DFT results

When hexagonal In₃Cr₂Cl₉ (P6₃/mmc, hexagonal) is calculated with r²SCAN+U+rVV10, the cell volume V is 695.5 Å³ and the number of atoms in the cell is 28.